Simulation summary

compound & space group & method & remark & result \\
\hline
Lu2O3 & Ia-3 & MS2 & - & conventional cell volume 1110 Å³; number of atoms in the cell 80; volume per atom 13.88 Å³ \\
orthorhombic arsenic pentoxide & - & rev-vdW-DF2 & - & conventional cell volume 348.9 Å³; number of atoms in the cell 28 \\
Ti$_8$GaN$_4$ & I4/m & DFT (PBEsol) & - & conventional cell volume 318.4 Å³; number of formula units Z 2 \\
KLiMoO$_4$·H$_2$O & Pbca & r2SCAN meta-GGA & - & conventional cell volume (80 atoms) 1043 Å³ \\
Rb2PdCl3I & Amm2 & DFT (PBEsol) & - & conventional cell volume (Z = 2) 475.6 Å³ \\
niobium iron antimonide half-Heusler & - & SevenNet-0 (machine-learned potential) & - & conventional cell volume (Z = 4) 213.7 Å³ \\
NbIn & P2$_1$/m & DFT (PBEsol) & - & conventional cell volume 76.47 Å³; number of atoms in the cell 4 \\
Ca$_3$Rh$_8$B$_6$ & Fmmm & r2SCAN meta-GGA & - & conventional cell volume 909.8 Å³; number of atoms in the cell 68 \\
ordered Ca$_{0.5}$Ba$_{0.5}$SnO$_3$ & P4/mmm & SevenNet-l3i5+D3(BJ) (machine-learned potential) & - & conventional cell volume 138.0 Å³; number of atoms in the cell 10; volume per atom 13.80 Å³ \\
Dy$_3$AgGeS$_7$ & P6$_3$ & r2SCAN meta-GGA & - & conventional cell volume 498.2 Å³; number of atoms in the cell 24 \\
Zr$_3$Pd$_4$As$_4$ & I-42m & MS1 & - & conventional cell volume 441.8 Å³; number of formula units Z 2 \\
SrLaYAg & P4mm & DFT (PBEsol) & - & conventional cell volume 125.5 Å³; number of atoms in the cell 4 \\
SnSi2O6 & C2/c & r2SCAN+rVV10 & - & conventional cell volume 431.6 Å³; number of atoms in the cell 36 \\
K$_3$Tc$_4$O$_{12}$ & P4/mmm & r2SCAN+rVV10 & - & conventional cell volume 225.7 Å³; number of formula units Z 1; volume per atom 11.88 Å³ \\
MgMnTe2 & P-4m2 & DFT-LDA & not the ground state & conventional cell volume (Z = 1) 122.1 Å³; volume per atom 30.53 Å³ \\
CuMgZnAlS4 & I-4 & r2SCAN meta-GGA & - & conventional cell volume (16 atoms) 315.3 Å³; volume per atom 19.70 Å³ \\
LuCu4In & F-43m & DFT (PBEsol) & - & conventional cell volume (24 atoms) 352.5 Å³ \\
Bi$_2$GeTe$_4$ & I-4m2 & r2SCAN meta-GGA & - & conventional cell volume (Z = 2) 470.2 Å³ \\
La3Pt2CuIn3 & P-62m & SevenNet-l3i5 (machine-learned potential) & - & conventional cell volume (9 atoms) 217.6 Å³; volume per atom 24.18 Å³ \\
cubic gallium antimonide & - & DFT (PBE) & - & conventional cell volume (Z = 4) 240.4 Å³ \\
LuHBrI & P6$_3$mc & r2SCAN+D3(BJ) & - & conventional cell volume (Z = 2) 185.5 Å³ \\
Ta2Nb3N5 & C2/m & r2SCAN meta-GGA & - & conventional cell volume 215.3 Å³; number of formula units Z 2 \\
KLiTe & P-6m2 & r2SCAN+D3(BJ) & - & conventional cell volume 93.00 Å³; number of formula units Z 1 \\
Sr$_2$CdSi$_2$O$_7$ & P-42$_1$m & SevenNet-l3i5 (machine-learned potential) & - & conventional cell volume (Z = 2) 368.8 Å³; volume per atom 15.37 Å³ \\